{"formula": "Tm(10-10) [P63/mmc] on top of CaNb2O6(100) [Pbcn]", "xc": "r2SCAN+rVV10", "minimum atom–atom distance between film and substrate [Å]": 2.16}
{"formula": "Ti4SbN4", "sg": "I4/mmm", "xc": "r²SCAN", "volume [A^3/atom]": 12.0}
{"formula": "trigonal Al3 Pt2", "sg": "P-3m1, #164", "xc": "r²SCAN", "K0 [GPa]": 169}
{"formula": "trigonal Pt1 Se6 Sn1 Ti1", "sg": "P312, #149", "case": "at 3 gigapascals", "xc": "r2SCAN0", "calculated lowest direct bandgap [eV]": 1.470}
{"formula": "orthorhombic Ge5 La2 Ni3", "sg": "Ibam, #72", "xc": "r²SCAN", "La 5d partial density of states at the Fermi level per eV per La atom": 0.28, "La 4f partial density of states at the Fermi level per eV per La atom": 0.088, "Ni 3d partial density of states at the Fermi level per eV per Ni atom": 0.45, "Ge 4s partial density of states at the Fermi level per eV per Ge atom": 0.041, "Ge 4p partial density of states at the Fermi level per eV per Ge atom": 0.21}
{"formula": "α-FeP4", "xc": "r²SCAN", "avg. on-site spring constant k of Fe [N/m]": 310, "avg. on-site spring constant k of P [N/m]": 247}
{"formula": "cubic Ir6 Rh1 Sc1", "sg": "Fm-3m, #225", "xc": "r²SCAN", "real part of the dielectric function at 633 nm": -22, "dielectric loss factor ε″ at 633 nm wavelength": 33}
{"formula": "Pb2ThF8", "sg": "C2/m", "xc": "r2SCAN shifted to the HSE06 gap with spin–orbit coupling", "n∞": 1.77, "clamped-ion dielectric permittivity ε(∞)": 3.15, "optical constant n at 589 nm": 1.80, "Δn(λ → ∞)": 0.026, "refractive-index anisotropy at 589 nm": 0.027, "V-number": 44}
{"formula": "orthorhombic Pt1 Sc2 Y1", "sg": "Cmcm, #63", "xc": "r²SCAN", "Y 4d orbital occupancy per atom": 2.1, "yttrium 4d band centre (filled states only, Fermi level at zero) [eV]": -1.32, "Sc 3d orbital occupancy per atom": 1.8, "scandium 3d band centre (filled states only, Fermi level at zero) [eV]": -1.58, "Pt 5d orbital occupancy per atom": 8.9, "platinum 5d band centre (filled states only, Fermi level at zero) [eV]": -3.87}
{"formula": "filled skutterudite CeFe4P12", "sg": "Im-3", "xc": "r²SCAN", "formation enthalpy [eV atom⁻¹]": -0.60}
{"formula": "Dy3(SeO3)4F", "sg": "P63mc", "xc": "r²SCAN", "mh (∥ ab) [m_0]": 2.2, "effective hole mass along the crystallographic c axis [m_0]": 4.0}
{"formula": "monoclinic Al11 Pd1 Y1", "sg": "C2/m, #12", "xc": "r²SCAN", "ωp [eV]": 5.90, "rms band velocity at the Fermi level [×10⁵ m/s]": 7.33, "ρ·λ [×10⁻¹⁶ Ω m²]": 11.1, "minimum plasma energy ħω_p [eV]": 4.75, "ωp,max [eV]": 6.96, "figure of merit ρλ along the optimal transport axis [×10⁻¹⁶ Ω m²]": 8.35}
{"formula": "cubic Al1 Co1 Mn2", "sg": "F-43m, #216", "case": "sheared by +4.5% between the [110] and [001] axes", "xc": "r²SCAN", "remark": "doubtful: the run may have ended in a false, metastable or unconverged electronic or spin state", "largest local spin magnetic moment μ_spin [μ_B]": 3.653}
{"formula": "trigonal Ni1 O6 Pt1 Rh1", "sg": "P-31c, #163", "xc": "r2SCAN+U", "principal EFG component Vzz at the Ni site [×10²¹ V/m²]": 0.11, "asymmetry parameter of the electric field gradient at Ni": 0.00, "abs(CQ) for Ni [MHz]": 0.413, "highest Ni NQR frequency [MHz]": 0.207, "principal EFG component Vzz at the Rh site [×10²¹ V/m²]": 3.63, "asymmetry parameter of the electric field gradient at Rh": 0.00}
{"formula": "monoclinic Cr2 Se4 V1", "sg": "C2/m, #12", "xc": "r²SCAN", "elastic constant C11 [GPa]": 114, "elastic constant C12 [GPa]": 37.4, "elastic constant C13 [GPa]": 32.2, "elastic constant C22 [GPa]": 127, "elastic constant C23 [GPa]": 45.3, "elastic constant C33 [GPa]": 136}
{"formula": "monoclinic Au6 Sn1 Sr2 Zn1", "sg": "C2/m, #12", "xc": "r²SCAN", "real part of the dielectric function at 633 nm": -11, "dielectric loss factor ε″ at 633 nm wavelength": 15}